Calculated properties

Formula  Space group  Case  Theory  Remark  Electronic density of states near the Fermi level (within about 0.4 eV) [states/eV per atom]  Spin polarization P close to the Fermi level [%]  net μ_spin per cell [μB]  Largest atomic spin magnetic moment [μB]
LiFePb2O6  R3  neutral O vacancy (next to 1 Fe and 1 Li), 40-atom cell  DFT (PBEsol)  doubtful: the cell isn't fully relaxed  0.319  -41.12  6.599  1.752